CaPbHfTiO6 (I-4)
functional: SevenNet-l3i5+D3(BJ) (machine-learned potential)
volume of the unit cell (Z = 2): 250.8 Å³

Al₂STe₂ (P1, No. 1)
functional: PBEsol
volume of the unit cell (10 atoms): 274.6 Å³

Ba₂BiInO₆ (Fm-3m, No. 225)
functional: r²SCAN
volume of the unit cell (Z = 4): 608.9 Å³

Li₁₆N₈OSb₂ (R-3, No. 148)
functional: SevenNet-0 (machine-learned potential)
volume of the unit cell (hexagonal axes): 809.7 Å³
number of atoms in the cell: 81

AgAsCdS₄ (I-4, No. 82)
functional: BEEF-vdW
volume of the unit cell (Z = 2): 341.7 Å³

RbS₂Y (P6₃/mmc, No. 194)
functional: PET-OMat-S (machine-learned potential)
volume of the unit cell: 221.1 Å³
number of atoms in the cell: 8

Laves phase Cu₃Mg₂Si
functional: r²SCAN
volume of the unit cell (Z = 2): 167.8 Å³

Ge₂MgSb₄Zn (I-4, No. 82)
functional: MACE-MPA-0 (machine-learned potential)
volume of the unit cell: 493.2 Å³
number of atoms in the cell: 16
volume per atom: 30.82 Å³

Li₂SSb₂Se₃ (Pm, No. 6)
functional: PET-OMat-S (machine-learned potential)
volume of the unit cell: 190.2 Å³
number of formula units Z: 1

Li5AlO4 (Pmmn)
functional: rigid-ion Morse (force field)
volume of the unit cell (Z = 2): 186.4 Å³
volume per atom: 9.322 Å³

Mn₂SeTe (Pmmn, No. 59)
functional: PBEsol
remark: not the ground state
volume of the unit cell: 159.4 Å³
number of formula units Z: 2
volume per atom: 19.93 Å³

Ta3Re (Pm-3n)
functional: r²SCAN
volume of the unit cell: 137.8 Å³
number of atoms in the cell: 8
volume per atom: 17.23 Å³

MgCd2ZnO4 (P3m1)
functional: LDA
volume of the unit cell: 109.2 Å³
number of formula units Z: 1

STe₂Zn₃ (P1, No. 1)
functional: PET-OMat-S (machine-learned potential)
volume of the unit cell (12 atoms): 284.0 Å³

Bi4SeTe5 (C2/m)
functional: rVV10
volume of the unit cell (20 atoms): 702.4 Å³
volume per atom: 35.12 Å³

rock-salt cerium monotelluride
functional: PBEsol
volume of the unit cell (Z = 4): 242.1 Å³
volume per atom: 30.26 Å³

AsNb₆Sn₂ (P-62m, No. 189)
functional: HSE06
volume of the unit cell (9 atoms): 165.7 Å³
volume per atom: 18.41 Å³

rhenium trioxide (P6/mmm, No. 191)
functional: r²SCAN
volume of the unit cell: 41.06 Å³
number of atoms in the cell: 4

AlTaO4 (F-43m)
functional: PBE0-1/3
volume of the unit cell (24 atoms): 560.3 Å³
volume per atom: 23.35 Å³

TaNbP2 (P-6)
functional: PET-OMat-S (machine-learned potential)
volume of the unit cell (12 atoms): 218.6 Å³
volume per atom: 18.21 Å³

strontium stannate (Imma, No. 74)
functional: PBEsol
volume of the unit cell (Z = 4): 264.3 Å³
volume per atom: 13.22 Å³

Ca2Mg(CO3)3 (P31c)
functional: r2SCAN+rVV10
volume of the unit cell: 333.0 Å³
number of atoms in the cell: 30

shandite-type Pd₃S₂Tl₂
functional: r2SCAN+rVV10
volume of the unit cell (hexagonal axes, Z = 3): 414.5 Å³
volume per atom: 19.74 Å³

Al₂PSb (P-4m2, No. 115)
functional: PBE
volume of the unit cell: 100.8 Å³
number of formula units Z: 1